BaAlON [Cmce, No. 64] / r2SCAN+rVV10 / magnetic moment 0.00 μB/atom
Sc2Co3Ga [P6_3/mmc, No. 194] / r2SCAN / magnetisation 0.50 T / spin polarisation at Fermi level -61 %
C12H16Br2N2Na2O7S2 [C2] / r2SCAN+rVV10 / theoretical layer band gap 3.56 eV / theoretical layer least direct gap 3.57 eV
Lu2W3O12 [Ia-3d] / r2SCANh / electronic permittivity 2.80 / lowest optical vibration at Γ 22 cm⁻¹ / highest vibration at Γ, with the longitudinal shift 1015 cm⁻¹
Ca2Au4SnGe3 [P-4m2] / r2SCAN / formation energy -0.46 eV/atom
BaSrMgCl6 [P-31c] / r2SCAN+rVV10 / electrons per atom (filled shells, Ba 5p) 6.0 / band centre from the valence band top (filled shells, Ba 5p) -10.40 eV / electrons per atom (filled shells, Cl 3p) 5.8 / band centre from the valence band top (filled shells, Cl 3p) -1.00 eV
Hf2TiInN [P4/mmm], neutral Ti vacancy, 30-atom cell, from the pure elements / r2SCAN / formation energy 1.76 eV
CaAgScSe3 [Cmcm] / r2SCAN / mean Bader charge (Ag) 0.10 e / mean Bader charge (Ca) 1.53 e / mean Bader charge (Sc) 1.81 e / mean Bader charge (Se) -1.15 e
YbZrAs2 [R-3m] / r2SCAN / colour CIELAB (L*) 70 / colour CIELAB (a*) -3 / colour CIELAB (b*) 5 / colour CIELAB (C*) 6
Sr2CrTaO6 [I4/m, No. 87] / r2SCAN+U (remark: without LO-TO splitting) / highest zone-center phonon 854 cm-1
CaTlSbBr5Cl [P1, No. 1] / HSE06 (remark: doubtful: it includes the strain energy of another functional's geometry) / energy of mixing from CaTlSbCl6 and CaTlSbBr6 in the P312 structure 0.549 meV/atom
protoenstatite (MgSiO3), for T = 300 K / r2SCAN / median speed (heat carriers along the best direction) 3.7 km/s / median lifetime (heat carriers along the best direction) 2.3 ps
CaZr(SO4)3 [R3c], Zr on Ca's site / HSE06 (remark: further charges may be stable) / transition level above valence band (+2/+1) 4.47 eV / transition level below conduction band (+2/+1) 1.43 eV
TiTaMnFe [P4mm] / r2SCAN / states at the Fermi level 0.28 per eV per atom
La2WN4 (010) [Fddd, No. 70], t_film = 5.3 Å / HISS (remark: doubtful: it includes the strain energy of another functional's geometry) / surface energy 1.22 J/m2
CuMg2GaSe4 [I-42m, No. 121] / r2SCAN / electronic permittivity 6.14 / ionic permittivity 2.39 / refractive index 2.48 / birefringence 0.108 / reflectance below the gap 0.180 / electronic polarisability 29.0 Å³ per formula unit